Task: estimate the HSE06+BSE result for α-cristobalite germanium(IV) oxide [P41212] (sheared by +3.6% between the [100] and [001] axes).
Answer: binding energy of the lowest direct exciton 0.968 eV and refractive index at 589 nm with excitons 1.733
Experimentally, unstrained GeO2 (quartz, P3121) has a refractive index of 1.735.